Compound, Symmetry, Case, Theory, Remark, Result
cubic antiperovskite Sr₃SnO, -, "interstitial tin (Snᵢ), at the chemical potential limit most favorable to the defect", r2SCAN+rVV10 with HSE06 band edges, further charges may be stable, formation energy with Fermi level at valence band top (charge -1) 3.25 eV; formation energy with Fermi level at valence band top (charge -2) 3.40 eV
BaPt₂P₃, "P2₁/c, monoclinic", "phosphorus-site germanium (Ge_P), Wyckoff 4e, fractional coordinates (0.28, 0.62, 0.58), defect formation energy minimized over allowed chemical potentials", r2SCAN with HSE06 band edges, further charges may be stable, formation energy with Fermi level at valence band top (charge +1) 0.35 eV; formation energy with Fermi level at valence band top (charge -1) 0.95 eV